CuO12Pu3Rb2 (No. 2)
functional: r2SCAN+U
field gradient Vzz (Rb): -2.20 ×10²¹ V/m²
field gradient's asymmetry (Rb): 0.16
quadrupole coupling size (Rb): 7.09 MHz
highest NQR line (Rb): 3.56 MHz
field gradient Vzz (Cu): -13.4 ×10²¹ V/m²
field gradient's asymmetry (Cu): 0.03

Cs3N3Os (No. 176)
functional: r2SCAN+rVV10
field gradient Vzz (Cs): 13.2 ×10²¹ V/m²
field gradient's asymmetry (Cs): 0.48
quadrupole coupling size (Cs): 1.10 MHz
highest NQR line (Cs): 0.229 MHz
field gradient Vzz (N): 8.69 ×10²¹ V/m²
field gradient's asymmetry (N): 0.01

CoNb2O6 (C2/m)
functional: r2SCAN+U
field gradient Vzz (Co): 8.41 ×10²¹ V/m²
field gradient's asymmetry (Co): 0.94
quadrupole coupling size (Co): 85.4 MHz
highest NQR line (Co): 16.6 MHz

Ba2InPt6Si (No. 12)
functional: r2SCAN
field gradient Vzz (Ba): 3.43 ×10²¹ V/m²
field gradient's asymmetry (Ba): 0.38
quadrupole coupling size (Ba): 19.6 MHz
highest NQR line (Ba): 10.0 MHz
field gradient Vzz (In): -22.4 ×10²¹ V/m²
field gradient's asymmetry (In): 0.30

GeLuPd2 (No. 62)
functional: r2SCAN
field gradient Vzz (Lu): -10.0 ×10²¹ V/m²
field gradient's asymmetry (Lu): 0.33
quadrupole coupling size (Lu): 846 MHz
highest NQR line (Lu): 179 MHz
field gradient Vzz (Pd): -4.78 ×10²¹ V/m²
field gradient's asymmetry (Pd): 0.62

LuCmSe3 (No. 63)
functional: r2SCAN+rVV10
field gradient Vzz (Lu): -7.03 ×10²¹ V/m²
field gradient's asymmetry (Lu): 0.16
quadrupole coupling size (Lu): 593 MHz
highest NQR line (Lu): 127 MHz

C12H14Br2CdN2 (No. 14)
functional: r2SCAN+rVV10
field gradient Vzz (Br): -14.0 ×10²¹ V/m²
field gradient's asymmetry (Br): 0.08
quadrupole coupling size (Br): 105 MHz
highest NQR line (Br): 52.5 MHz

FeRh6Zn5 (Immm)
functional: r2SCAN
field gradient Vzz (Fe): 0.47 ×10²¹ V/m²
field gradient's asymmetry (Fe): 0.86

AlGa4Zn2 (No. 166)
functional: r2SCAN
field gradient Vzz (Zn): -0.88 ×10²¹ V/m²
field gradient's asymmetry (Zn): 0.00
quadrupole coupling size (Zn): 2.58 MHz
highest NQR line (Zn): 0.775 MHz
field gradient Vzz (Al): 0.76 ×10²¹ V/m²
field gradient's asymmetry (Al): 0.00

Br6InSn2Tl (No. 146)
functional: r2SCAN+rVV10
field gradient Vzz (Tl): 2.46 ×10²¹ V/m²
field gradient's asymmetry (Tl): 0.00
field gradient Vzz (In): -1.46 ×10²¹ V/m²
field gradient's asymmetry (In): 0.00
quadrupole coupling size (In): 27.3 MHz
highest NQR line (In): 4.54 MHz

AgGaInMg (No. 160)
functional: r2SCAN
field gradient Vzz (In): -2.50 ×10²¹ V/m²
field gradient's asymmetry (In): 0.02
quadrupole coupling size (In): 46.7 MHz
highest NQR line (In): 7.78 MHz
field gradient Vzz (Ga): 1.58 ×10²¹ V/m²
field gradient's asymmetry (Ga): 0.01

Ba3Zn10In (Immm)
functional: r2SCAN
field gradient Vzz (In): -9.34 ×10²¹ V/m²
field gradient's asymmetry (In): 0.30
quadrupole coupling size (In): 174 MHz
highest NQR line (In): 28.8 MHz

C5H3Br2N (Pnma)
functional: r2SCAN+rVV10
field gradient Vzz (N): -9.24 ×10²¹ V/m²
field gradient's asymmetry (N): 0.13
quadrupole coupling size (N): 4.57 MHz
highest NQR line (N): 3.57 MHz

Na6S7Sn2 (No. 15)
functional: r2SCAN
field gradient Vzz (Sn): 9.28 ×10²¹ V/m²
field gradient's asymmetry (Sn): 0.25

Ga2La3Ru (No. 62)
functional: r2SCAN
field gradient Vzz (Ru): 13.9 ×10²¹ V/m²
field gradient's asymmetry (Ru): 0.67
quadrupole coupling size (Ru): 155 MHz
highest NQR line (Ru): 43.2 MHz

AuSbTe (No. 156)
functional: r2SCAN+rVV10
field gradient Vzz (Sb): 2.11 ×10²¹ V/m²
field gradient's asymmetry (Sb): 0.00
quadrupole coupling size (Sb): 27.7 MHz
highest NQR line (Sb): 8.31 MHz
field gradient Vzz (Te): 8.07 ×10²¹ V/m²
field gradient's asymmetry (Te): 0.00

HfMnO6Ti (No. 102)
functional: r2SCAN+U
field gradient Vzz (Mn): 1.34 ×10²¹ V/m²
field gradient's asymmetry (Mn): 0.58
quadrupole coupling size (Mn): 10.7 MHz
highest NQR line (Mn): 3.04 MHz
field gradient Vzz (Hf): 16.4 ×10²¹ V/m²
field gradient's asymmetry (Hf): 0.72

AsNi3Se (No. 26)
functional: r2SCAN
field gradient Vzz (As): 11.2 ×10²¹ V/m²
field gradient's asymmetry (As): 0.29
quadrupole coupling size (As): 83.9 MHz
highest NQR line (As): 42.6 MHz
field gradient Vzz (Se): -4.79 ×10²¹ V/m²
field gradient's asymmetry (Se): 0.51

Li3MnO6Pt (No. 5)
functional: r2SCAN
field gradient Vzz (Mn): -3.13 ×10²¹ V/m²
field gradient's asymmetry (Mn): 0.58
quadrupole coupling size (Mn): 25.0 MHz
highest NQR line (Mn): 7.08 MHz

CePtSn (No. 62)
functional: r2SCAN
field gradient Vzz (Sn): 9.39 ×10²¹ V/m²
field gradient's asymmetry (Sn): 0.15

Au2CaIn4Y (No. 38)
functional: r2SCAN
field gradient Vzz (Ca): 1.81 ×10²¹ V/m²
field gradient's asymmetry (Ca): 0.61
quadrupole coupling size (Ca): 1.78 MHz
highest NQR line (Ca): 0.367 MHz
field gradient Vzz (Y): 4.94 ×10²¹ V/m²
field gradient's asymmetry (Y): 0.77

BrCuH6N2 (No. 15)
functional: r2SCAN+rVV10
field gradient Vzz (Cu): -12.7 ×10²¹ V/m²
field gradient's asymmetry (Cu): 0.23
quadrupole coupling size (Cu): 67.5 MHz
highest NQR line (Cu): 34.0 MHz
field gradient Vzz (N): -4.34 ×10²¹ V/m²
field gradient's asymmetry (N): 0.11

GaRh2Zr2 (No. 71)
functional: r2SCAN
field gradient Vzz (Zr): 1.73 ×10²¹ V/m²
field gradient's asymmetry (Zr): 0.86
quadrupole coupling size (Zr): 7.35 MHz
highest NQR line (Zr): 1.99 MHz
field gradient Vzz (Rh): 12.4 ×10²¹ V/m²
field gradient's asymmetry (Rh): 0.45

Co5FeO12 (No. 12)
functional: r2SCAN+U+rVV10
field gradient Vzz (Fe): 2.63 ×10²¹ V/m²
field gradient's asymmetry (Fe): 0.00

BaCs3F9Mg2 (No. 164)
functional: r2SCAN
field gradient Vzz (Ba): -8.70 ×10²¹ V/m²
field gradient's asymmetry (Ba): 0.00
quadrupole coupling size (Ba): 49.6 MHz
highest NQR line (Ba): 24.8 MHz
field gradient Vzz (Mg): 0.179 ×10²¹ V/m²
field gradient's asymmetry (Mg): 0.00

Hf3ZrSe8 (R-3m)
functional: r2SCAN+rVV10
field gradient Vzz (Hf): -5.14 ×10²¹ V/m²
field gradient's asymmetry (Hf): 0.07
quadrupole coupling size (Hf): 419 MHz
highest NQR line (Hf): 89.8 MHz
field gradient Vzz (Zr): -1.92 ×10²¹ V/m²
field gradient's asymmetry (Zr): 0.00

La3Pt8Sr (No. 160)
functional: r2SCAN
field gradient Vzz (Sr): -0.21 ×10²¹ V/m²
field gradient's asymmetry (Sr): 0.00
quadrupole coupling size (Sr): 1.56 MHz
highest NQR line (Sr): 0.259 MHz

Ge2Na2S6Zn (No. 9)
functional: r2SCAN
field gradient Vzz (Zn): -0.88 ×10²¹ V/m²
field gradient's asymmetry (Zn): 0.75
quadrupole coupling size (Zn): 2.59 MHz
highest NQR line (Zn): 0.714 MHz

F12RbTl2V3 (No. 166)
functional: r2SCAN+U
field gradient Vzz (Rb): 3.98 ×10²¹ V/m²
field gradient's asymmetry (Rb): 0.00
quadrupole coupling size (Rb): 12.8 MHz
highest NQR line (Rb): 6.42 MHz
field gradient Vzz (Tl): -13.8 ×10²¹ V/m²
field gradient's asymmetry (Tl): 0.00

LaCuGa2Si (Imm2)
functional: r2SCAN
field gradient Vzz (La): 3.90 ×10²¹ V/m²
field gradient's asymmetry (La): 0.46
quadrupole coupling size (La): 19.4 MHz
highest NQR line (La): 4.07 MHz
field gradient Vzz (Cu): -2.79 ×10²¹ V/m²
field gradient's asymmetry (Cu): 0.18

Co4Ga3Mn (No. 166)
functional: r2SCAN
field gradient Vzz (Mn): -0.03 ×10²¹ V/m²

Y4NiRh3 (Pmmm)
functional: r2SCAN
field gradient Vzz (Ni): 0.35 ×10²¹ V/m²
field gradient's asymmetry (Ni): 0.21
quadrupole coupling size (Ni): 1.39 MHz
highest NQR line (Ni): 0.699 MHz